[GGA-PBEsol] SrRuGa3 (I4mm): lowest ω_opt(Γ) (< 0 if imaginary) = 85.18 cm^-1, ab-plane electron-phonon resistivity at 300 K = 30.96 micro-ohm cm, phonon resistivity ρph parallel to c at T = 300 K = 52.86 micro-ohm cm, electron-phonon coupling constant λ = 0.574, average distance an electron travels between collisions at 300 K = 4.772 nm
[GGA-PBEsol] Ba2HfS4 (I4/mmm), -1.5% (001) biaxial strain: lowest ω_opt(Γ) (< 0 if imaginary) = 17.11 cm^-1
[HSE] Cd2Hg2ZnS5 (I-4m2): lowest ω_opt(Γ) (< 0 if imaginary) = 29.44 cm^-1
[GGA-PBEsol] BaMgAl3 (I-4m2), -1% uniaxial strain along [100]: lowest ω_opt(Γ) (< 0 if imaginary) = 108.2 cm^-1
[r2SCAN+D3(BJ)] SrMgAsI (R-3m): lowest ω_opt(Γ) (< 0 if imaginary) = 37.47 cm^-1
[PET-OMat-S (machine-learned potential)] Hf4IrAu (P4/mmm), under uniaxial strain of +3% in the [001] direction: lowest ω_opt(Γ) (< 0 if imaginary) = 60.51 cm^-1
[PET-MAD-S 1.6 (machine-learned potential)] TiCuGaAl (Pmmm): lowest ω_opt(Γ) (< 0 if imaginary) = 133.1 cm^-1
[rVV10] FeC2N2S2 (C2/m), under uniaxial strain of +1.5% in the [100] direction (remark: not the ground state): lowest ω_opt(Γ) (< 0 if imaginary) = 120.7 cm^-1
[r²SCAN] Cs3RbCl4 (Cmmm): lowest ω_opt(Γ) (< 0 if imaginary) = 29.87 cm^-1, average ε∞ = 2.306, static refractive index n(0) averaged over directions = 1.518
[r²SCAN] Mg4SnTe5 (Immm): lowest ω_opt(Γ) (< 0 if imaginary) = 51.61 cm^-1
[r²SCAN] CdPb2Se3 (P-3m1): lowest ω_opt(Γ) (< 0 if imaginary) = 44.66 cm^-1
[SG4] In4SbBi3 (P-43m): lowest ω_opt(Γ) (< 0 if imaginary) = 14.78 cm^-1
[r²SCAN] V2Pd8NiRu (C2/m), +2.4% uniaxial deformation along [010], cell otherwise fixed: lowest ω_opt(Γ) (< 0 if imaginary) = -103.1 cm^-1
[PBEsol+D3(BJ)] CdBe3SeTe3 (Amm2): lowest ω_opt(Γ) (< 0 if imaginary) = 44.69 cm^-1, average ε∞ = 7.603, static refractive index n(0) averaged over directions = 2.757
[PET-OMat-S (machine-learned potential)] Au4Ag3 (I4/mmm): lowest ω_opt(Γ) (< 0 if imaginary) = 30.72 cm^-1
[HSE] La2PdZnAs2O2 (P-4m2): lowest ω_opt(Γ) (< 0 if imaginary) = 59.45 cm^-1
[SevenNet-0 (machine-learned potential)] VPt5 (Cmmm), in the unit cell of TiPt5: lowest ω_opt(Γ) (< 0 if imaginary) = 49.19 cm^-1
[PET-OMat-S+D3(BJ) (machine-learned potential)] Si3GeTe4I4 (P1), -2.25% (010) biaxial strain: lowest ω_opt(Γ) (< 0 if imaginary) = 34.04 cm^-1
[MACE-MPA-0 (machine-learned potential)] Ag2YGaGeO6 (C2): lowest ω_opt(Γ) (< 0 if imaginary) = 52.26 cm^-1
[BEEF-vdW] ZnInGaTe4 (I-4): lowest ω_opt(Γ) (< 0 if imaginary) = 47.68 cm^-1
[PET-MAD-S 1.6 (machine-learned potential)] ZrRu2Sb (P4/mmm): lowest ω_opt(Γ) (< 0 if imaginary) = 96.18 cm^-1
[r²SCAN] PdHgF6 (R-3): lowest ω_opt(Γ) (< 0 if imaginary) = 108.0 cm^-1, average ε∞ = 3.707, static refractive index n(0) averaged over directions = 1.925, optical anisotropy Δn (ne − no) = 0.083
[r²SCAN] BeZnS2 (Pmc2_1): lowest ω_opt(Γ) (< 0 if imaginary) = 83.17 cm^-1
[HSE03] YSi2 (I4/mmm): lowest ω_opt(Γ) (< 0 if imaginary) = 189.9 cm^-1